At the r2SCAN level, rhombohedral Gd<sub>2</sub>Pt<sub>6</sub>H (R3m, #160) shows a cell volume V (hexagonal axes) of 431.7 Å³, a number of atoms in the cell of 27 and a volume per atom of 15.99 Å³.
According to PET-OMat-S (machine-learned potential), orthorhombic RuGa<sub>2</sub> (Fddd, #70) has a cell volume V of 347.7 Å³, a number of formula units Z of 8 and a volume per atom of 14.49 Å³.
According to r2SCAN+D3(BJ), monoclinic SnSSe (C2/m, #12) has a cell volume V (Z = 4) of 297.6 Å³ and a volume per atom of 24.80 Å³.
According to PBE, orthorhombic Ta<sub>3</sub>CN<sub>2</sub> (Amm2, #38) has a cell volume V (12 atoms) of 141.5 Å³ and a volume per atom of 11.79 Å³.
According to r2SCAN, YPS (Pnma) has a cell volume V of 236.3 Å³ and a number of atoms in the cell of 12.
At the PBEsol level, tetragonal Ca<sub>2</sub>LaInSi (I4mm, #107) shows a cell volume V of 283.7 Å³ and a number of atoms in the cell of 10.
At the r2SCAN+U level, monoclinic ZnFe<sub>2</sub>(AsO<sub>4</sub>)<sub>2</sub>(OH)<sub>2</sub> (P2<sub>1</sub>/c, #14) shows a cell volume V (Z = 2) of 376.0 Å³.
According to r2SCAN+rVV10, orthorhombic Zn<sub>4</sub>InP<sub>5</sub> (Pca2<sub>1</sub>, #29) has a cell volume V of 1455 Å³ and a number of atoms in the cell of 80.
At the r2SCAN+rVV10 level, tetragonal AgZn<sub>2</sub>GaSe<sub>4</sub> (I-42m, #121) shows a cell volume V (Z = 2) of 374.7 Å³.
At the PET-OMat-S (machine-learned potential) level, trigonal BaGaGeH (P3m1, #156) shows a cell volume V of 87.03 Å³ and a number of atoms in the cell of 4.
According to r2SCAN, Y3ScS6 (Pnnm) has a cell volume V of 841.2 Å³ and a number of formula units Z of 4.
At the SevenNet-0 (machine-learned potential) level, tetragonal MgSc<sub>2</sub>CSb (P4/mmm, #123) shows a cell volume V (Z = 1) of 91.04 Å³ and a volume per atom of 18.21 Å³.